Formula, Theory, Remark, Result
hexagonal CsCdBr3, r²SCAN+rVV10, -, lowest optical phonon frequency 34 cm-1; highest Γ-point phonon frequency including LO–TO splitting 187 cm-1; combined spectral width of the hyperbolic regions 91 cm-1; ω_min of the polar optical modes 34 cm-1
hcp Ti, PET-OMAD-S (machine-learned potential), without LO-TO splitting, highest-frequency Γ mode without LO–TO splitting 228 cm-1